Computed values

Mn2 Ni1 O6 (space group P$\bar{3}$1m) / hybrid DFT (HSE06) / computed least direct gap 2.88 eV